Q: What does DFT (r2SCAN) give for SrSnV2O8 (C2/c)?
A: The EFG Vzz (Sr) is -6.25 ×10²¹ V/m², the EFG asymmetry parameter η at the Sr site is 0.32, the modulus of the strontium nuclear quadrupole coupling e²Qq/h is 46.1 MHz, the max. NQR freq. (Sr) is 7.62 MHz, the EFG Vzz (Sn) is 3.30 ×10²¹ V/m² and the EFG asymmetry parameter η at the Sn site is 0.64.

Task: estimate the DFT (r2SCAN) result for NaLi8NSe3 (Pm-3m).
Answer: EFG Vzz (Na) 0.00 ×10²¹ V/m², EFG Vzz (Li) -0.29 ×10²¹ V/m², EFG asymmetry parameter η at the Li site 0.00, modulus of the lithium nuclear quadrupole coupling e²Qq/h 0.276 MHz, max. NQR freq. (Li) 0.138 MHz and EFG Vzz (N) 0.00 ×10²¹ V/m²

Task: estimate the r²SCAN+rVV10 result for K2TaCl6 (Fm-3m).
Answer: EFG Vzz (K) -0.29 ×10²¹ V/m², EFG asymmetry parameter η at the K site 0.00, modulus of the potassium nuclear quadrupole coupling e²Qq/h 0.418 MHz, max. NQR freq. (K) 0.209 MHz, EFG Vzz (Ta) -26.3 ×10²¹ V/m² and EFG asymmetry parameter η at the Ta site 0.00

Task: estimate the r²SCAN+rVV10 result for NaTlZrBr6 (P-31c).
Answer: EFG Vzz (Na) 0.137 ×10²¹ V/m², EFG asymmetry parameter η at the Na site 0.00, modulus of the sodium nuclear quadrupole coupling e²Qq/h 0.344 MHz, max. NQR freq. (Na) 0.172 MHz, EFG Vzz (Tl) 0.80 ×10²¹ V/m² and EFG asymmetry parameter η at the Tl site 0.00

Q: What does DFT (r2SCAN) give for LaSbP2 (Cm)?
A: The EFG Vzz (La) is 9.06 ×10²¹ V/m², the EFG asymmetry parameter η at the La site is 0.21, the modulus of the lanthanum nuclear quadrupole coupling e²Qq/h is 45.1 MHz, the max. NQR freq. (La) is 9.63 MHz, the EFG Vzz (Sb) is -22.7 ×10²¹ V/m² and the EFG asymmetry parameter η at the Sb site is 0.41.

Q: What does r²SCAN+rVV10 give for C18H24N6O6S2 (P-1)?
A: The EFG Vzz (S) is -1.49 ×10²¹ V/m², the EFG asymmetry parameter η at the S site is 0.45, the modulus of the sulfur nuclear quadrupole coupling e²Qq/h is 2.51 MHz and the max. NQR freq. (S) is 1.29 MHz.

Task: estimate the r²SCAN+rVV10 result for Ag2CdSiSe4 (I-42m).
Answer: EFG Vzz (Se) 24.0 ×10²¹ V/m² and EFG asymmetry parameter η at the Se site 0.51

Q: What does r²SCAN+U give for maricite-type NaFePO4?
A: The EFG Vzz (Na) is 1.58 ×10²¹ V/m², the EFG asymmetry parameter η at the Na site is 0.78, the modulus of the sodium nuclear quadrupole coupling e²Qq/h is 3.97 MHz, the max. NQR freq. (Na) is 2.18 MHz, the EFG Vzz (Fe) is -11.3 ×10²¹ V/m² and the EFG asymmetry parameter η at the Fe site is 0.73.

Q: What does DFT (r2SCAN) give for HfTe3O8 (Ia-3)?
A: The EFG Vzz (Hf) is -0.55 ×10²¹ V/m², the EFG asymmetry parameter η at the Hf site is 0.00, the modulus of the hafnium nuclear quadrupole coupling e²Qq/h is 45.2 MHz, the max. NQR freq. (Hf) is 9.68 MHz, the EFG Vzz (Te) is -51.2 ×10²¹ V/m² and the EFG asymmetry parameter η at the Te site is 0.52.

Task: estimate the DFT (r2SCAN) result for ordered V3Sn0.5Ge0.5 (Amm2).
Answer: EFG Vzz (Sn) 0.90 ×10²¹ V/m², EFG asymmetry parameter η at the Sn site 0.30, EFG Vzz (Ge) -1.95 ×10²¹ V/m², EFG asymmetry parameter η at the Ge site 0.34, modulus of the germanium nuclear quadrupole coupling e²Qq/h 9.26 MHz and max. NQR freq. (Ge) 1.53 MHz

Q: What does DFT (r2SCAN) give for Sr6Ca2Mg (P42/mnm)?
A: The EFG Vzz (Mg) is 0.45 ×10²¹ V/m², the EFG asymmetry parameter η at the Mg site is 0.86, the modulus of the magnesium nuclear quadrupole coupling e²Qq/h is 2.14 MHz and the max. NQR freq. (Mg) is 0.580 MHz.

Q: What does DFT (r2SCAN) give for Ca3Pt3Tl2Pb (Amm2)?
A: The EFG Vzz (Tl) is -7.10 ×10²¹ V/m², the EFG asymmetry parameter η at the Tl site is 0.17, the EFG Vzz (Pb) is -9.96 ×10²¹ V/m² and the EFG asymmetry parameter η at the Pb site is 0.71.

Task: estimate the DFT (r2SCAN) result for SmNiGa4 (Cmcm).
Answer: EFG Vzz (Ni) -1.71 ×10²¹ V/m², EFG asymmetry parameter η at the Ni site 0.10, modulus of the nickel nuclear quadrupole coupling e²Qq/h 6.69 MHz and max. NQR freq. (Ni) 3.35 MHz

Task: estimate the DFT (r2SCAN) result for Ta2FeRh (P4/mmm).
Answer: EFG Vzz (Rh) -0.47 ×10²¹ V/m² and EFG asymmetry parameter η at the Rh site 0.00

Q: What does r²SCAN+rVV10 give for AlSn4S6 (Cc)?
A: The EFG Vzz (Al) is 1.08 ×10²¹ V/m², the EFG asymmetry parameter η at the Al site is 0.45, the modulus of the aluminum nuclear quadrupole coupling e²Qq/h is 3.81 MHz and the max. NQR freq. (Al) is 1.10 MHz.

Q: What does DFT (r2SCAN) give for TiFe6Si5 (Immm)?
A: The EFG Vzz (Ti) is -0.29 ×10²¹ V/m², the EFG asymmetry parameter η at the Ti site is 0.37, the modulus of the titanium nuclear quadrupole coupling e²Qq/h is 1.72 MHz and the max. NQR freq. (Ti) is 0.364 MHz.

Q: What does DFT (r2SCAN) give for Mg7In12Ga (R-3)?
A: The EFG Vzz (Ga) is 5.94 ×10²¹ V/m², the EFG asymmetry parameter η at the Ga site is 0.00, the modulus of the gallium nuclear quadrupole coupling e²Qq/h is 24.6 MHz and the max. NQR freq. (Ga) is 12.3 MHz.

Q: What does DFT (r2SCAN) give for Cs6Au5Br (C2/m)?
A: The EFG Vzz (Br) is -0.022 ×10²¹ V/m², the EFG asymmetry parameter η at the Br site is 0.29, the modulus of the bromine nuclear quadrupole coupling e²Qq/h is 0.165 MHz and the max. NQR freq. (Br) is 0.083 MHz.

Task: estimate the r²SCAN+rVV10 result for Rb2SbBr5 (I4mm).
Answer: EFG Vzz (Rb) 1.19 ×10²¹ V/m², EFG asymmetry parameter η at the Rb site 0.20, modulus of the rubidium nuclear quadrupole coupling e²Qq/h 3.85 MHz, max. NQR freq. (Rb) 1.94 MHz, EFG Vzz (Sb) -16.9 ×10²¹ V/m² and EFG asymmetry parameter η at the Sb site 0.00

Task: estimate the DFT (r2SCAN) result for FeCo3 (I4/mmm).
Answer: EFG Vzz (Fe) -0.06 ×10²¹ V/m² and EFG asymmetry parameter η at the Fe site 0.00

Task: estimate the r²SCAN+U result for MgMnSc2O6 (R-3).
Answer: EFG Vzz (O) 5.92 ×10²¹ V/m², EFG asymmetry parameter η at the O site 0.32, modulus of the oxygen nuclear quadrupole coupling e²Qq/h 3.67 MHz and max. NQR freq. (O) 1.08 MHz

Q: What does DFT (r2SCAN) give for Sc2NiZnC (P4/mmm)?
A: The EFG Vzz (C) is -0.57 ×10²¹ V/m² and the EFG asymmetry parameter η at the C site is 0.00.

Task: estimate the DFT (r2SCAN) result for SrGaSn (P6_3/mmc).
Answer: EFG Vzz (Ga) 4.48 ×10²¹ V/m², EFG asymmetry parameter η at the Ga site 0.00, modulus of the gallium nuclear quadrupole coupling e²Qq/h 18.5 MHz, max. NQR freq. (Ga) 9.25 MHz, EFG Vzz (Sn) -8.69 ×10²¹ V/m² and EFG asymmetry parameter η at the Sn site 0.00

Q: What does DFT (r2SCAN) give for Sc2Mg (Cmcm)?
A: The EFG Vzz (Mg) is 0.06 ×10²¹ V/m², the EFG asymmetry parameter η at the Mg site is 0.35, the modulus of the magnesium nuclear quadrupole coupling e²Qq/h is 0.312 MHz and the max. NQR freq. (Mg) is 0.091 MHz.

Q: What does r²SCAN+rVV10 give for LaAlTe3 (C2/m)?
A: The EFG Vzz (La) is 5.89 ×10²¹ V/m², the EFG asymmetry parameter η at the La site is 0.08, the modulus of the lanthanum nuclear quadrupole coupling e²Qq/h is 29.3 MHz, the max. NQR freq. (La) is 6.28 MHz, the EFG Vzz (Al) is 1.41 ×10²¹ V/m² and the EFG asymmetry parameter η at the Al site is 0.93.

Q: What does DFT (r2SCAN) give for BaMg2Zn2 (I4/mmm)?
A: The EFG Vzz (Ba) is 2.76 ×10²¹ V/m², the EFG asymmetry parameter η at the Ba site is 0.00, the modulus of the barium nuclear quadrupole coupling e²Qq/h is 15.7 MHz, the max. NQR freq. (Ba) is 7.87 MHz, the EFG Vzz (Mg) is -0.55 ×10²¹ V/m² and the EFG asymmetry parameter η at the Mg site is 0.00.

Q: What does r²SCAN+rVV10 give for KGdThTe6 (Amm2)?
A: The EFG Vzz (K) is 0.45 ×10²¹ V/m², the EFG asymmetry parameter η at the K site is 0.56, the modulus of the potassium nuclear quadrupole coupling e²Qq/h is 0.663 MHz, the max. NQR freq. (K) is 0.348 MHz, the EFG Vzz (Gd) is 1.63 ×10²¹ V/m² and the EFG asymmetry parameter η at the Gd site is 0.62.

Q: What does DFT (r2SCAN) give for K3Nb8O21 (P6_3/mcm)?
A: The EFG Vzz (K) is 1.14 ×10²¹ V/m², the EFG asymmetry parameter η at the K site is 0.91, the modulus of the potassium nuclear quadrupole coupling e²Qq/h is 1.67 MHz and the max. NQR freq. (K) is 0.943 MHz.

Q: What does r²SCAN+U give for La4CoO8 (Cmmm)?
A: The EFG Vzz (Co) is -4.65 ×10²¹ V/m², the EFG asymmetry parameter η at the Co site is 0.14, the modulus of the cobalt nuclear quadrupole coupling e²Qq/h is 47.3 MHz and the max. NQR freq. (Co) is 10.1 MHz.

Task: estimate the DFT (r2SCAN) result for Na2LaReN4 (Pmn2_1).
Answer: EFG Vzz (Na) -1.02 ×10²¹ V/m², EFG asymmetry parameter η at the Na site 0.75, modulus of the sodium nuclear quadrupole coupling e²Qq/h 2.57 MHz, max. NQR freq. (Na) 1.40 MHz, EFG Vzz (La) -6.20 ×10²¹ V/m² and EFG asymmetry parameter η at the La site 0.70

Task: estimate the r²SCAN+rVV10 result for Tl3GdBr6 (P21/c).
Answer: EFG Vzz (Gd) 1.58 ×10²¹ V/m², EFG asymmetry parameter η at the Gd site 0.74, modulus of the gadolinium nuclear quadrupole coupling e²Qq/h 48.4 MHz and max. NQR freq. (Gd) 26.3 MHz

Task: estimate the r²SCAN+rVV10 result for K2Ag2NpTe4 (C2/m).
Answer: EFG Vzz (K) -0.33 ×10²¹ V/m², EFG asymmetry parameter η at the K site 0.32, modulus of the potassium nuclear quadrupole coupling e²Qq/h 0.488 MHz, max. NQR freq. (K) 0.248 MHz, EFG Vzz (Ag) -0.96 ×10²¹ V/m² and EFG asymmetry parameter η at the Ag site 0.73